First-principles data

At the r2SCAN with HSE06 band edges level, a Co_Cu center in 3R-LaCuO2 shows a zero-phonon transition energy for electron capture by the q = +1 defect of 2.62 eV, a Franck–Condon shift for electron capture at charge +1 of 0.55 eV, an average phonon energy for electron capture in charge state +1 of 56 meV, a lower-bound estimate of the Huang–Rhys parameter S for electron trapping in charge state +1 of 9.8, a classical activation energy for non-radiative electron capture by a centre of charge +1 of 1.94 eV and an emission maximum assuming radiative electron capture by a center of charge +1 of 2.07 eV.

According to r2SCAN with HSE06 band edges, an O_i center in double perovskite La2MgPtO6 (remark: further charges may be stable) has a ZPL (h⁺ capture at q = -2) of 2.01 eV, a Franck–Condon shift for hole capture at charge -2 of 1.10 eV and a classical energy barrier for hole capture by multiphonon emission at charge -2 of 0.19 eV.